CsCO3 (R-3c) by DFT (LDA) → second-order elastic constant C11 28.09 GPa, second-order elastic constant C12 16.81 GPa, second-order elastic constant C13 17.22 GPa, second-order elastic constant C33 17.31 GPa, second-order elastic constant C44 2.00 GPa
Zn₂RhNb (F4̄3m) by DFT (r2SCAN) → bulk modulus B 180 GPa
Al₂IrV (P4/mmm) by DFT (r2SCAN) → main component Vzz of the EFG tensor at V 2.60 ×10²¹ V/m², EFG asymmetry (V) 0.00, magnitude of the V quadrupole coupling constant 3.27 MHz, highest NQR transition frequency for V 0.700 MHz, main component Vzz of the EFG tensor at Al -0.54 ×10²¹ V/m², EFG asymmetry (Al) 0.00
Al₇Ru₂Ni₆Si₂ (P3̄1m) by DFT (r2SCAN) → calculated density 6.33 g cm⁻³, E_compound − E_competing phases 55 meV per atom, E_coh 5.04 eV per atom, total DOS at the Fermi energy 0.48 per eV per atom
AgAuZn6 (R-3) by DFT (r2SCAN) → interband ε2 at 3 eV 15, interband ε2 at 5 eV 3.0
Ba2Cu2SbO6 (C2/m) by r2SCAN+U → plasma frequency ωp 1.29 eV, r.m.s. Fermi speed 1.73 ×10⁵ m/s, product of resistivity and mean free path 51.9 ×10⁻¹⁶ Ω m², minimum plasma frequency 0.31 eV, plasma frequency along the direction where it is highest 2.15 eV, figure of merit ρλ along the optimal transport axis 18.9 ×10⁻¹⁶ Ω m²
BiPt₅Ni (P4/mmm) by DFT (r2SCAN) → volume 17 A^3/atom
Cu₂Nb (I4/mmm) by PET-OMat-S (machine-learned potential) (remark: without LO-TO splitting) → highest phonon wavenumber at q = 0 (without LO–TO splitting) 211 cm⁻¹
Co₂Ti₆N (P2₁/c) by DFT (r2SCAN) → shortest Ti–N distance 2.05 Å, shortest Ti–Co distance 2.32 Å
TaB₂ (I4₁/amd) by DFT (r2SCAN) → ħΩ_p 8.9 eV, root-mean-square Fermi velocity 0.97 ×10⁶ m/s, logarithmic average phonon frequency ω_log 28 meV, λ-weighted rms phonon frequency √⟨ω²⟩ 46 meV, λ⟨ω²⟩ 1600 meV², phonon energy at which the cumulative electron-phonon coupling λ(ω) reaches half its total 19 meV
stibnite-type BiSbSe₃, Se_Sb by r2SCAN+rVV10 with HSE06 band edges → photoluminescence linewidth at room temperature for recombination of a valence-band hole with the defect in charge state 0 0.32 eV
Ba₃NF₃ (P2₁/m) by DFT (r2SCAN) → r2SCAN Eg w/o SOC 1.55 eV
GaY₃N₂ (P6₃/mmc) by DFT (r2SCAN) → formation energy from the elements -1.4 eV per atom
Pb0.633Cu0.367S (Fm-3m), random alloy by r2SCAN+rVV10 (remark: The cell didn't keep the structure that is given, since its atoms moved up to 2.2 Å from their sites and it was strained by 5%, so its values are those of a distorted form) → ΔH_mix 98.4 meV per atom, solid-solution interaction parameter W 0.848 eV per shared site, total spin moment per atom 0.03 μ_B/atom, calculated density 6.71 g cm⁻³, volume in excess of the Vegard's law prediction 9.3 %
amorphous Zn50Ge25W20Al5 oxide by r2SCAN+rVV10 (remark: a learned potential made the glass) → high-frequency dielectric constant ε∞ 3.44, static relative permittivity 10.9
SnFrP (P6₃mc) by r2SCAN+rVV10 → calculated band gap Eg 0.6 eV
Au₂Pd₆Nb (P4₂/mnm) by DFT (r2SCAN) → Nb 4d partial density of states at the Fermi level per eV per Nb atom 0.81, Pd 4d partial density of states at the Fermi level per eV per Pd atom 0.33, Au 5d partial density of states at the Fermi level per eV per Au atom 0.13
Al₃Cu₂La (P6/mmm) by PET-OMat-S (machine-learned potential) → volume 18 A^3/atom
PtNiLa₂P₂ (P6̄m2) by DFT (r2SCAN) → reflectivity at 450 nm 34 %, reflectivity at 550 nm 43 %, reflectivity at 633 nm 40 %, reflectivity at 650 nm 40 %
BiCaO₃ (R3), temp. 300 K by DFT (r2SCAN) → lattice thermal conductivity along the a axis 3.8 W m-1 K-1, lattice thermal conductivity along the b axis 3.8 W m-1 K-1, c-axis lattice thermal conductivity 3.4 W m-1 K-1
YPd2 (P6/mmm) by DFT (r2SCAN) → interband ε2 at 0.5 eV 8.8, interband ε2 at 0.75 eV 12, interband ε2 at 1 eV 14, interband ε2 at 1.25 eV 15, interband ε2 at 1.5 eV 17, interband ε2 at 2 eV 24
TlCrS₂O₈ (P3̄) by hybrid DFT (HSE06) → largest sphere-integrated Cr moment magnitude 2.47 μB
YIr4Ge6 (I-42m) by DFT (r2SCAN) → Y 4d partial density of states at the Fermi level per eV per Y atom 0.27, Ir 5d partial density of states at the Fermi level per eV per Ir atom 0.16, Ge 4s partial density of states at the Fermi level per eV per Ge atom 0.029, Ge 4p partial density of states at the Fermi level per eV per Ge atom 0.17
ordered Ti₀.₅Zr₀.₅Zn (Fm3̄m) by DFT (PBEsol) → volume 16 A^3/atom